- FeCo$_{4}$In$_{5}$ (No. 123): r²SCAN+rVV10 (remark: other calculations of this phase find no net moment) magnetic moment 6.24 μB per formula unit
- Sn$_{2}$GeF$_{6}$ (No. 2): r²SCAN net magnetic moment 0.00 μB per formula unit
- Sc$_{2}$SiO$_{5}$ (No. 2): r²SCAN total magnetic moment 0.00 μB per formula unit
- delafossite LaCuO2 (R-3m): HSE magnetic moment 0.00 μB/formula unit
- FePdCu (Imm2): r²SCAN net magnetic moment 3.46 μB per formula unit
- NiAgF$_{2}$ (No. 166): GGA-PBEsol net magnetic moment 1.93 μB per formula unit
- Ca$_{3}$CoNb$_{2}$O$_{9}$ (No. 14): r²SCAN+U total magnetic moment 0.00 μB per formula unit
- TaFeIr$_{2}$ (No. 119): MS-B86bl (remark: not the ground state) magnetic moment per formula unit 2.44 μB
- Fe$_{3}$Co$_{7}$ (No. 123): r²SCAN magnetic moment 21.83 μB/formula unit
- ThSb (No. 221): r²SCAN net magnetic moment 0.71 μB per formula unit
- Co$_{4}$Rh (No. 87): vdW-DF-cx total spin moment 7.55 μB per formula unit
- TlPb2Te2Br (I4/mmm): r²SCAN+rVV10 total spin moment 0.00 μB per formula unit